Simulation summary

SrNi3Si4O12 (C2) by PBE+U => cell volume V (Z = 2) 455.6 Å³
AuGaIN (R3m) by r²SCAN+D3(BJ) => cell volume V (hexagonal axes) 253.5 Å³, number of formula units Z 3